We ran r2SCAN on YBiMg2O6 (space group R3) and found that its average on-site IFC (Y) is 235 N/m, its average on-site IFC (Bi) is 471 N/m, its average on-site IFC (Mg) is 160 N/m and its average on-site IFC (O) is 183 N/m. We ran r2SCAN on anatase (titanium dioxide) and found that its average on-site IFC (Ti) is 319 N/m and its average on-site IFC (O) is 217 N/m.